{"formula": "Bi2(CN2)3", "sg": "R-3c, No. 167", "xc": "DFT (r2SCAN)", "net moment per formula unit [μB]": 0.00}
{"formula": "CaPt3O4", "sg": "Pm-3n", "xc": "DFT (r2SCAN)", "magnetic moment per formula unit [μB]": 0.00}
{"formula": "Ra2Pt", "sg": "R3m, No. 160", "xc": "r2SCAN+rVV10", "net magnetic moment [μB/formula unit]": 0.00}
{"formula": "VPt2Te6", "sg": "C2/m, No. 12", "xc": "PBE+D3(BJ)", "remark": "another spin order may be lower", "total magnetic moment per formula unit [μB]": 2.00}
{"formula": "In2HfGeTe6", "sg": "P-3, No. 147", "xc": "r2SCAN+rVV10", "magnetic moment per formula unit [μB]": 0.00}
{"formula": "AuGa", "sg": "P63/mmc", "xc": "DFT (r2SCAN)", "total spin moment [μB/formula unit]": 0.00}
{"formula": "LaGdPI2", "sg": "P3m1", "xc": "r2SCAN+rVV10", "magnetic moment [μB per formula unit]": 0.00}
{"formula": "Cs16Ag8BiSc7Br48", "sg": "Fm-3m, No. 225", "xc": "HSEsol", "net moment per formula unit [μB]": 0.00}
{"formula": "Sc2TiAl", "sg": "Fm-3m, No. 225", "xc": "PBEsol+SOC", "remark": "other calculations of this phase find no net moment", "total magnetic moment per formula unit [μB]": 2.72}
{"formula": "Si4BiAs3", "sg": "P-3m1, No. 164", "xc": "r2SCAN+rVV10", "magnetic moment [μB/formula unit]": 0.00}
{"formula": "LiTbSe2", "sg": "R-3m, No. 166", "xc": "DFT (r2SCAN)", "remark": "4f moments left out", "magnetic moment [μB per formula unit]": 0.00}
{"formula": "Ni2InSb3", "sg": "P1, No. 1", "xc": "r2SCAN+rVV10", "net moment per formula unit [μB]": 0.00}